Crystal; Symmetry; Method; Result
Na2InGaF6; R3; r²SCAN; "electric field gradient Vzz at In 3.30 ×10²¹ V/m²; asymmetry parameter η of the In EFG tensor 0.00; unsigned quadrupole coupling constant (QCC) of In 61.7 MHz; frequency of the uppermost In NQR line 10.3 MHz; electric field gradient Vzz at Ga 0.87 ×10²¹ V/m²; asymmetry parameter η of the Ga EFG tensor 0.00"
ZnRh3Mo2; P4/mmm; r²SCAN; "electric field gradient Vzz at Mo 1.71 ×10²¹ V/m²; asymmetry parameter η of the Mo EFG tensor 0.00; unsigned quadrupole coupling constant (QCC) of Mo 0.908 MHz; frequency of the uppermost Mo NQR line 0.272 MHz; electric field gradient Vzz at Zn 0.01 ×10²¹ V/m²"
InIr2Ti2; P4/mbm; r²SCAN; "electric field gradient Vzz at Ti 5.47 ×10²¹ V/m²; asymmetry parameter η of the Ti EFG tensor 0.56; unsigned quadrupole coupling constant (QCC) of Ti 32.7 MHz; frequency of the uppermost Ti NQR line 6.78 MHz; electric field gradient Vzz at In 7.80 ×10²¹ V/m²; asymmetry parameter η of the In EFG tensor 0.00"
Pb(HF2)F3; C2/c; r2SCAN+rVV10; "electric field gradient Vzz at Pb -44.1 ×10²¹ V/m²; asymmetry parameter η of the Pb EFG tensor 0.64; electric field gradient Vzz at H 0.87 ×10²¹ V/m²; asymmetry parameter η of the H EFG tensor 0.21; unsigned quadrupole coupling constant (QCC) of H 0.060 MHz; frequency of the uppermost H NQR line 0.048 MHz"
RhFeCr2N; Pmm2; r²SCAN; "electric field gradient Vzz at Fe -3.99 ×10²¹ V/m²; asymmetry parameter η of the Fe EFG tensor 0.34; electric field gradient Vzz at Rh -3.35 ×10²¹ V/m²; asymmetry parameter η of the Rh EFG tensor 0.24; electric field gradient Vzz at N 2.92 ×10²¹ V/m²; asymmetry parameter η of the N EFG tensor 0.20"
YMg2Au4Ga; R-3m; r²SCAN; "electric field gradient Vzz at Y -1.02 ×10²¹ V/m²; asymmetry parameter η of the Y EFG tensor 0.00; electric field gradient Vzz at Mg 1.30 ×10²¹ V/m²; asymmetry parameter η of the Mg EFG tensor 0.00; unsigned quadrupole coupling constant (QCC) of Mg 6.26 MHz; frequency of the uppermost Mg NQR line 1.88 MHz"
CoWP; Pnma; r²SCAN; "electric field gradient Vzz at W -20.4 ×10²¹ V/m²; asymmetry parameter η of the W EFG tensor 0.01; electric field gradient Vzz at Co -1.85 ×10²¹ V/m²; asymmetry parameter η of the Co EFG tensor 0.29; unsigned quadrupole coupling constant (QCC) of Co 18.8 MHz; frequency of the uppermost Co NQR line 3.99 MHz"
VHfBa2S6; Fm-3m; r²SCAN; "electric field gradient Vzz at Ba 0.00 ×10²¹ V/m²; electric field gradient Vzz at Hf 0.00 ×10²¹ V/m²; electric field gradient Vzz at V 0.00 ×10²¹ V/m²; electric field gradient Vzz at S 3.54 ×10²¹ V/m²; asymmetry parameter η of the S EFG tensor 0.00; unsigned quadrupole coupling constant (QCC) of S 5.94 MHz"
NiRbCsH6; P3m1; r2SCAN+rVV10; "electric field gradient Vzz at Cs 3.96 ×10²¹ V/m²; asymmetry parameter η of the Cs EFG tensor 0.00; unsigned quadrupole coupling constant (QCC) of Cs 0.328 MHz; frequency of the uppermost Cs NQR line 0.070 MHz; electric field gradient Vzz at Rb 5.66 ×10²¹ V/m²; asymmetry parameter η of the Rb EFG tensor 0.00"
Al5RhY; P4/mmm; r²SCAN; "electric field gradient Vzz at Y -1.24 ×10²¹ V/m²; asymmetry parameter η of the Y EFG tensor 0.00"
TiW2Ru5B2; P4/mbm; r²SCAN; "electric field gradient Vzz at B -0.27 ×10²¹ V/m²; asymmetry parameter η of the B EFG tensor 0.41; unsigned quadrupole coupling constant (QCC) of B 0.264 MHz; frequency of the uppermost B NQR line 0.136 MHz"
Ag2MgGe; P4/mmm; r²SCAN; "electric field gradient Vzz at Ge 5.80 ×10²¹ V/m²; asymmetry parameter η of the Ge EFG tensor 0.00; unsigned quadrupole coupling constant (QCC) of Ge 27.5 MHz; frequency of the uppermost Ge NQR line 4.58 MHz"
IrNi6Mo2; Fmmm; r²SCAN; "electric field gradient Vzz at Mo 2.90 ×10²¹ V/m²; unsigned quadrupole coupling constant (QCC) of Mo 1.54 MHz; frequency of the uppermost Mo NQR line 0.460 MHz"
InNiCo2C; P4/mmm; r²SCAN; "electric field gradient Vzz at C 0.33 ×10²¹ V/m²; asymmetry parameter η of the C EFG tensor 0.00"
zinc phosphide (Zn3P2); Ia-3; r²SCAN; "electric field gradient Vzz at Zn 7.05 ×10²¹ V/m²; asymmetry parameter η of the Zn EFG tensor 0.68; unsigned quadrupole coupling constant (QCC) of Zn 20.8 MHz; frequency of the uppermost Zn NQR line 5.80 MHz"
U2ScCs3Te6; C2/m; r2SCAN+rVV10; "electric field gradient Vzz at Sc -0.35 ×10²¹ V/m²; asymmetry parameter η of the Sc EFG tensor 0.73; unsigned quadrupole coupling constant (QCC) of Sc 1.86 MHz; frequency of the uppermost Sc NQR line 0.376 MHz"
WNi15Al4; P4/mmm; r²SCAN; "electric field gradient Vzz at W 4.15 ×10²¹ V/m²; asymmetry parameter η of the W EFG tensor 0.00"
LiK4Rb3Cl8; C2/m; r2SCAN+rVV10; "electric field gradient Vzz at Li 0.082 ×10²¹ V/m²; asymmetry parameter η of the Li EFG tensor 0.18; unsigned quadrupole coupling constant (QCC) of Li 0.079 MHz; frequency of the uppermost Li NQR line 0.040 MHz"
2H-molybdenum ditelluride; P6_3/mmc; r2SCAN+rVV10; "electric field gradient Vzz at Mo -7.16 ×10²¹ V/m²; asymmetry parameter η of the Mo EFG tensor 0.00; unsigned quadrupole coupling constant (QCC) of Mo 3.81 MHz; frequency of the uppermost Mo NQR line 1.14 MHz; electric field gradient Vzz at Te -19.5 ×10²¹ V/m²; asymmetry parameter η of the Te EFG tensor 0.00"
Sn3IrLa; Pmn2_1; r²SCAN; "electric field gradient Vzz at La -11.9 ×10²¹ V/m²; asymmetry parameter η of the La EFG tensor 0.17; unsigned quadrupole coupling constant (QCC) of La 59.4 MHz; frequency of the uppermost La NQR line 12.7 MHz"
MgMn2WO6; P21/c; r2SCAN+U; "electric field gradient Vzz at Mg -0.72 ×10²¹ V/m²; asymmetry parameter η of the Mg EFG tensor 1; unsigned quadrupole coupling constant (QCC) of Mg 3.47 MHz; frequency of the uppermost Mg NQR line 0.919 MHz; electric field gradient Vzz at Mn -3.74 ×10²¹ V/m²; asymmetry parameter η of the Mn EFG tensor 0.29"
Ti6BaO12; P-1; r2SCAN+U; "electric field gradient Vzz at Ba 14.5 ×10²¹ V/m²; asymmetry parameter η of the Ba EFG tensor 0.04; unsigned quadrupole coupling constant (QCC) of Ba 82.6 MHz; frequency of the uppermost Ba NQR line 41.3 MHz"
ZnAg3Ba4; Pmm2; r²SCAN; "electric field gradient Vzz at Zn 2.93 ×10²¹ V/m²; asymmetry parameter η of the Zn EFG tensor 0.91; unsigned quadrupole coupling constant (QCC) of Zn 8.66 MHz; frequency of the uppermost Zn NQR line 2.32 MHz"
W4LaO12; Im-3m; r2SCAN+U; "electric field gradient Vzz at La 0.00 ×10²¹ V/m²; electric field gradient Vzz at W -9.94 ×10²¹ V/m²; asymmetry parameter η of the W EFG tensor 0.00; electric field gradient Vzz at O 3.00 ×10²¹ V/m²; asymmetry parameter η of the O EFG tensor 0.83; unsigned quadrupole coupling constant (QCC) of O 1.86 MHz"